r²SCAN run on AgCsF₅ (space group Immm) finished: conventional cell volume (Z = 2) = 250.0 Å³, volume per atom = 17.86 Å³
r2SCAN+rVV10 run on K2LiP (space group Cmcm) finished: unit-cell volume = 447.7 Å³, number of atoms in the cell = 16, volume per atom = 27.98 Å³
r²SCAN run on MoTiN₂ (space group C2/m) finished: unit-cell volume = 313.6 Å³, number of atoms in the cell = 32
r²SCAN run on Ca₆S₅ (space group C2/m) finished: cell volume V = 552.0 Å³, number of formula units Z = 2, volume per atom = 25.09 Å³
PBEsol run on CuUP₂ (space group P4/nmm) finished: conventional cell volume (Z = 2) = 127.3 Å³
r²SCAN run on YMgCu4 (space group Cmmm) finished: conventional cell volume = 190.6 Å³, number of atoms in the cell = 12, volume per atom = 15.88 Å³
r2SCAN+U run on CoBO₃ (space group R3̄c) finished: cell volume V (hexagonal axes, 30 atoms) = 235.2 Å³, volume per atom = 7.840 Å³
PET-OMat-S (machine-learned potential) run on Al₈Nb₂Ti (space group C2/m) finished: unit cell volume (22 atoms) = 356.2 Å³, volume per atom = 16.19 Å³
MACE-MPA-0 (machine-learned potential) run on Y₈TeSeS₈ (space group P1̄) finished: unit-cell volume = 455.3 Å³, number of atoms in the cell = 18, volume per atom = 25.30 Å³
r2SCAN+rVV10 run on Bi₂Ni₃Se₂ (space group R3̄m) finished: cell volume V (hexagonal axes, Z = 3) = 390.8 Å³
r²SCAN run on NiScSr (space group Cmcm) finished: conventional cell volume = 324.4 Å³, number of formula units Z = 4
r²SCAN run on PdMnSrAs₂ (space group I4̄m2) finished: conventional cell volume = 207.6 Å³, number of formula units Z = 2, volume per atom = 20.76 Å³
MACE-MPA-0 (machine-learned potential) run on MgSnPb₃Te₅ (space group R3m) finished: conventional cell volume (hexagonal axes, 30 atoms) = 995.3 Å³
r²SCAN run on Sc6SeO12 (space group R-3) finished: volume of the conventional unit cell (hexagonal axes, 57 atoms) = 623.6 Å³
PET-OMat-S (machine-learned potential) run on Cd₂PbSe₃ (space group P2₁/m) finished: volume of the unit cell (12 atoms) = 325.7 Å³
PBEsol run on LaSn (space group Cmcm) finished: volume of the conventional unit cell (Z = 4) = 247.5 Å³
PBE run on ordered CdSe₀.₂₅Te₀.₇₅ (space group R3̄m) finished: volume of the unit cell (hexagonal axes) = 660.2 Å³, number of atoms in the cell = 24, volume per atom = 27.51 Å³
r²SCAN run on Ca7Nb8VF48 (space group P-1) finished: unit cell volume (64 atoms) = 1096 Å³, volume per atom = 17.13 Å³
r2SCAN+rVV10 run on Hf₈CsN₁₀ (space group R3̄m) finished: conventional cell volume (hexagonal axes) = 1640 Å³, number of atoms in the cell = 114, volume per atom = 14.39 Å³
r²SCAN run on Cs2LiAlBr6 (space group Fm-3m) finished: unit cell volume = 1224 Å³, number of atoms in the cell = 40
r²SCAN run on BaSc3O5 (space group Cmcm) finished: cell volume (Z = 4) = 467.6 Å³
r²SCAN run on Co₄TiY (space group F4̄3m) finished: cell volume V (24 atoms) = 335.5 Å³, volume per atom = 13.98 Å³
r²SCAN run on alpha-quartz SiO₂ finished: volume of the conventional unit cell (Z = 3) = 113.6 Å³, volume per atom = 12.62 Å³
LDA run on AuFe₄Zr (space group F4̄3m) finished: unit cell volume (24 atoms) = 305.0 Å³
HSE06+D3 run on CdHgSe₂ (space group I4̄2d) finished: unit-cell volume = 446.7 Å³, number of formula units Z = 4
r²SCAN run on AgLiS (space group P4/nmm) finished: volume of the conventional unit cell (Z = 2) = 104.6 Å³, volume per atom = 17.43 Å³
vdW-DF3-opt2 run on AgHf (space group P4/nmm) finished: volume of the conventional unit cell (4 atoms) = 76.40 Å³, volume per atom = 19.10 Å³
EAM (force field) run on PtNiFe₄Co₆ (space group Fmm2) finished: volume of the conventional unit cell (Z = 4) = 546.0 Å³
r2SCAN+rVV10 run on In₂SrS₄ (space group Cccm) finished: conventional cell volume (Z = 4) = 718.2 Å³
PBEsol run on Zr₂N (space group I4₁/amd) finished: volume of the conventional unit cell = 192.0 Å³, number of formula units Z = 4, volume per atom = 16.00 Å³
MACE-MPA-0 (machine-learned potential) run on NiSr₃O₄ (space group R3̄c) finished: cell volume V (hexagonal axes) = 769.2 Å³, number of atoms in the cell = 48
r²SCAN run on Ir₃Ti₂Mg (space group P3̄m1) finished: unit cell volume = 88.80 Å³, number of atoms in the cell = 6